Calculated properties

Formula; Space group; Theory; Conventional cell volume [Å³]; Number of formula units Z
TlCu3S2 (thallium copper sulfide); P-3m1; r²SCAN+rVV10; 132.2; 1